## lanthanum iron silicide LaFe4Si (#65)
DFT-r2SCAN results
per-atom electron population of the occupied La(5d) states: 2.6
band center ε_5d − E_F of occupied La states: -2.65 eV
per-atom electron population of the occupied La(4f) states: 0.2
band center ε_4f − E_F of occupied La states: -1.86 eV
per-atom electron population of the occupied Fe(3d) states: 6.7
band center ε_3d − E_F of occupied Fe states: -2.54 eV

## Ba1 O6 Sb2 (#162)
DFT-r2SCAN results
modulus of elasticity in shear: 44 GPa
Young's modulus (Y): 114 GPa

## YSc6S8 (Fm-3m)
DFT-r2SCAN results
yttrium electric field gradient (V_zz): 0.00 ×10²¹ V/m²
scandium electric field gradient (V_zz): -0.46 ×10²¹ V/m²
electric field gradient asymmetry η at the scandium nucleus: 0.23
Sc quadrupolar coupling magnitude: 2.46 MHz
highest NQR transition frequency for Sc: 0.524 MHz

## CuAlTe2 (I-42d), electrons
r2SCAN + spin-orbit coupling results
absolute Seebeck coefficient S(T = 900 K) at doping level N = 1e+18 cm⁻³: -731 μV/K
absolute Seebeck coefficient S(T = 900 K) at doping level N = 1e+19 cm⁻³: -533 μV/K
absolute Seebeck coefficient S(T = 900 K) at doping level N = 1e+20 cm⁻³: -337 μV/K
absolute Seebeck coefficient S(T = 900 K) at doping level N = 1e+21 cm⁻³: -157 μV/K

## Ge1 Mg1 P2 (#122), Mg_i diffusion, ion charge: 2, path: the easiest
r2SCAN on a learned potential's paths results
diffusion barrier: 0.52 eV

## As1 F3 Ge3 O4 (#146), at 4 GPa
DFT-r2SCAN results
electron effective mass m*: 0.87 mₑ

## FeGe2 (I4/mcm)
DFT-r2SCAN results
N(E) within ~0.2 eV of E_F: 0.392 states/eV per atom
spin polarization near the Fermi level: -9.73 %
largest on-site spin moment: 2.009 μ_B
lab value: ordered moment 1 μB (for Fe, 4.2 K, approximate)

## Al2 B1 P3 (#119), +4.5% shear strain between [001] and [110]
DFT (LDA) results
strain energy: 7.605 meV atom⁻¹
shear stress: 3.185 GPa

## Ba1 F1 Ga1 O4 Sr2 (#140)
DFT-r2SCAN results
computed minimum direct band gap: 4.92 eV

## TiPt8Zn2 intermetallic (#12)
DFT-r2SCAN results
titanium electric field gradient (V_zz): -1.01 ×10²¹ V/m²
electric field gradient asymmetry η at the titanium nucleus: 0.98
Ti quadrupolar coupling magnitude: 6.01 MHz
highest NQR transition frequency for Ti: 1.15 MHz
zinc electric field gradient (V_zz): -2.26 ×10²¹ V/m²
electric field gradient asymmetry η at the zinc nucleus: 0.50

## copper nickel selenide CuNiSe2 (#7)
DFT-r2SCAN results
magnetic polarization J: 0.11 T
electron spin polarisation at ε_F: -1 %

## calcium tantalum oxide Ca2Ta2O7 (#12), substitutional La impurity at the Ca site, in the growth that favours it most
r2SCAN with HSE06 band edges results
defect formation energy of the +1 charge state for E_F at the valence band edge: -3.95 eV
defect formation energy of the 0 charge state for E_F at the valence band edge: 1.10 eV
defect formation energy of the -1 charge state for E_F at the valence band edge: 6.88 eV

## BaLaIn6 intermetallic (#25)
DFT-r2SCAN results
resistivity–mean free path product along the worst axis: 44.4 ×10⁻¹⁶ Ω m²

## Nd1 P1 S1 (#62), substitutional F impurity at the S site, site 4c at 0.01 0.25 0.32, in the growth that favours it most
r2SCAN with HSE06 band edges results
E_form (E_F at midgap): 0.53 eV

## C10H2F2O2S2 (#15)
rVV10 results
ΔE_f: -0.32 eV atom⁻¹

## Al2 Ge1 Mg1 N4 (#121)
DFT-PBEsol results
average volume per atom: 11.1 Å^3/atom

## barium zinc iridium oxide Ba4ZnIr2O10 (#36)
r2SCAN shifted to the HSE06 gap results
computed absorption onset energy minus bandgap: 0.20 eV
direct absorption onset at α = 10 μm⁻¹: 1.32 eV
direct contribution to the absorption coefficient at 589 nm: 25 per μm
ideal solar cell efficiency for a 0.5 μm thick absorber with direct absorption only: 28.1 %

## titanium nickel antimonide TiNi5Sb (#123)
PBEsol+DMFT results
long-time d-shell moment in the paramagnet (maximum over sites): 0.075 μ_B
largest instantaneous d-shell moment m_inst: 1.604 μ_B
quasiparticle mass enhancement factor m*/m_b: 1.297

## magnesium nickel oxide MgNi2O4 (#88), (110) facet, terminated by a half-occupied layer of Mg, with O beneath, from the bulk band edges
DFT-r2SCAN results
surface electron affinity: 4.85 eV

## indium gallium tantalum oxide InGaTa2O8 (#8)
N12 results
remark: doubtful
electron effective mass m*: 2.85 mₑ

## strontium chromium osmium oxide Sr2CrOsO6 (#148), transition: Curie
HSE06 fit to orders results
MFA Curie temperature from a fit to magnetic orderings calculated with HSE06: 754 K
Weiss temperature θ from exchange constants fitted to HSE06 spin-configuration energies: -989 K
magnon band width W_mag (HSE06 fit to spin configurations): 145 meV

## Sr2MgRh2 intermetallic (#127)
DFT-r2SCAN results
resistivity–mean free path product along the worst axis: 63.6 ×10⁻¹⁶ Ω m²

## C11H9N5O6 (P-1)
r2SCAN+rVV10 results
average net Bader charge per C atom: 0.48 e
average net Bader charge per H atom: 0.27 e
average net Bader charge per O atom: -0.74 e
average net Bader charge per N atom: -0.64 e

## aluminum vanadium oxide AlVO4 (#20)
DFT-HSE06 results
high-frequency relative permittivity: 2.37
real part of the refractive index: 1.54
birefringence Δn: 0.000
below-gap reflectance: 0.045
high-frequency polarizability α_∞: 9.33 Å³ per formula unit